Computed values

Formula, Space group, Functional, Electronic permittivity, Ionic permittivity, Refractive index, Birefringence, Reflectance below the gap, Electronic polarisability [Å³ per formula unit]
tetragonal LiSrN, P4₂/mmc, r²SCAN, 5.85, 6.56, 2.42, 0.227, 0.172, 7.96